Simulation summary

GaAl3As2Sb2 (P-4m2), neutral Al-on-As antisite, 32-atom cell, from the pure elements by r²SCAN => defect formation energy 3.59 eV
monoclinic MoO5P (Cc, No. 9) by r²SCAN+U => mean on-site force constant Φii of Mo 665 N/m, mean on-site force constant Φii of P 968 N/m, mean on-site force constant Φii of O 345 N/m
cubic Rb2PtI6 (rubidium hexaiodoplatinate) (Fm-3m, No. 225) by r²SCAN+rVV10 => elastic constant C11 22.4 GPa, elastic constant C12 13.0 GPa, elastic constant C44 10.6 GPa
NbNi3Pd2 (Cmmm) by r²SCAN => net magnetic moment μ 0.00 μ_B/atom
monoclinic MgAs2 (P21/c, No. 14) by r²SCAN+rVV10 => average partial charge on magnesium by Bader partitioning 1.58 e, average partial charge on arsenic by Bader partitioning -0.79 e
cubic Al7Ni3 (Im-3m, No. 229) by r²SCAN => R at λ = 450 nm 56 %, R at λ = 550 nm 61 %, R at λ = 633 nm 59 %, R at λ = 650 nm 57 %
orthorhombic RuTbB2 (Pnma, No. 62) by r²SCAN => rigidity modulus 113 GPa, E-modulus 284 GPa, Poisson ratio (ν) 0.25, crystal density 9.37 g/cm³, hydrostatic bulk modulus 192 GPa, Ranganathan–Ostoja-Starzewski anisotropy index 0.12
monoclinic Pd7Gd3P4 (C2/m, No. 12) by r²SCAN => net magnetic moment μ 0.00 μ_B/atom